| compound | space group | case | method | result |
|---|---|---|---|---|
| ordered K₀.₅Na₀.₅Sr₂Ti₂TaN₆ | #129 | - | DFT-r2SCAN | flatness of the equilibrium shape 5.8; share of the equilibrium shape on its main form of face 74 %; mean surface energy of the equilibrium shape 0.47 J/m²; formation energy of a 5 nm particle -1.311 eV per atom |
| Na₄HfSe₄ | #137 | face: (0 0 1) | r2SCAN+rVV10 | flatness of the equilibrium shape 1; sphericity of the equilibrium shape 0.84 |